crystal  space group  theory  calculated VBM–CBM gap [eV]
Ta$_{4}$IrZn$_{3}$  No. 47  DFT-LDA  0.00
Bi2S2Se  Pnnm  HSE06 hybrid DFT  1.26